Computed values

Calculations on a neutral H interstitial in Mg2FeGa3 (P63/mmc) (36-atom cell) with SOGGA11 yield a DOS near E_F (about ±0.4 eV) of 0.582 states/eV per atom, a spin polarisation in the vicinity of the Fermi level of -19.80 %, a total spin moment m_s of the cell of 5.505 Bohr magnetons and a largest on-site spin moment of 1.183 Bohr magnetons. Calculations on Hf substituting for Ta in AlB2-type TaB2 (P6/mmm) (1 in 8) with LAK yield a DOS near E_F (about ±0.4 eV) of 0.293 states/eV per atom. Calculations on BaLaPd2P2 (C2/m, no. 12) with DFT-LDA yield a DOS near E_F (about ±0.4 eV) of 0.339 states/eV per atom. Calculations on Sn6Te5 (C2/m, no. 12) with AM05 yield a DOS near E_F (about ±0.4 eV) of 0.410 states/eV per atom.